[r2SCANh] sulvanite Cu3VS4 (space group P-43m): magnetic moment per formula unit = 0.00 μB
[r2SCANh] Ta3O8 (space group Pmma): magnetic moment per formula unit = 1.00 μB
[r2SCAN meta-GGA] ThTa2 (space group P63/mmc): magnetic moment per formula unit = 0.00 μB
[r2SCAN+U] Y3TiO6 (space group Cmc2_1): magnetic moment per formula unit = 0.00 μB